{"formula": "rhombohedral CoNbI6 (cobalt niobium iodide)", "sg": "R3", "xc": "r²SCAN+U+rVV10", "remark": "the magnetic order is undecided", "magnetic moment per formula unit [μB]": 0.00}
{"formula": "cubic Co4GeSi7", "sg": "P-43m", "xc": "r2SCAN", "magnetic moment per formula unit [μB]": 0.00}